Simulation summary

SevenNet-0 (machine-learned potential) run on FeMnPtAu₅ (space group Pmm2) (remark: doubtful: it relaxed to a cell whose proportions differ from the given one's by over 8%) finished: volume of the unit cell = 132.8 Å³, number of atoms in the cell = 8
r2SCAN run on nickel chromate (space group Cmcm) finished: volume of the unit cell (24 atoms) = 272.6 Å³
r2SCAN+U run on Cu₃V₄O₁₂ (space group Cm) finished: volume of the unit cell = 377.7 Å³, number of formula units Z = 2, volume per atom = 9.940 Å³
PET-MAD-S 1.6 (machine-learned potential) run on BaSbAs (space group Amm2) finished: volume of the unit cell = 390.6 Å³, number of atoms in the cell = 12